CoCrFe2O6 in R3, rhombohedral | HSE | unit cell volume (hexagonal axes, Z = 3): 286.5 Å³
Ca2MgSbBi in Cmc21 | r²SCAN | volume of the conventional unit cell: 614.2 Å³ | number of atoms in the cell: 20